CaMgAu$_2$ (P4/mmm, no. 123) was studied in r2SCAN meta-GGA, where its heat of formation equals -0.70 eV atom⁻¹.
Within OFR2, MgAuSb (P6$_3$mc, no. 186) is found to have a heat of formation of -0.34 eV atom⁻¹.
Within optB88-vdW, W2CrSe4Te2 (P3m1) (remark: not the ground state; doubtful) is found to have a heat of formation of -0.36 eV atom⁻¹.
Within r2SCAN+SOC, Zr$_2$W$_3$Al (R$\bar{3}$m, no. 166) is found to have a heat of formation of -0.17 eV atom⁻¹.